Calculated properties

- Al9 Co1 Mo1 Ru1 [R3]: PET-OMat-S (machine-learned potential) volume 14.7 Å³ per atom
- Ni1 Pt1 Sn2 Ti2 [Pm]: r2SCAN volume 18.5 Å³ per atom
- In1 Ni3 Se2 Sn1 [R-3m]: HSE06 volume 17.1 Å³ per atom
- C6 Cr1 Ge3 Ta2 [P3m1]: HISS volume 12.5 Å³ per atom
- tetragonal CsPb2Br5: optB88-vdW volume 34.0 Å³ per atom
- Mg1 Pt2 Sr1 Zr1 [I-4m2]: PBEsol volume 22.2 Å³ per atom
- Cl5 Cs3 I2 Sn2 [I4/mmm]: r²SCAN+rVV10 volume 37.8 Å³ per atom
- Mo1 O7 V2 [P21/c]: r²SCAN+U+rVV10 volume 10.7 Å³ per atom
- Al1 Sb1 Y2 [Amm2]: r²SCAN+rVV10 volume 25.6 Å³ per atom
- ordered ScIn0.5Ga0.5O3 [R-3], R-3 ordered phase, 67% dissimilar pairs: r2SCAN volume 12.1 Å³ per atom
- B1 Ir1 Mg1 [P-6m2]: r2SCAN volume 14.2 Å³ per atom
- Fe4 Hf1 P12 [Im-3]: r2SCAN volume 13.5 Å³ per atom
- La2 Ni4 Pt1 Sb3 [P-4m2]: r2SCAN volume 19.4 Å³ per atom
- ordered Ga0.4Sc0.4Al0.2N [R3m], pressure: 12 GPa: PET-OMat-S (machine-learned potential) volume 9.7 Å³ per atom
- Zn2Mn9O13 [P-1]: r²SCAN+U volume 11.6 Å³ per atom
- Cu2GeTe3 (copper germanium telluride) [Imm2]: LDA volume 26.0 Å³ per atom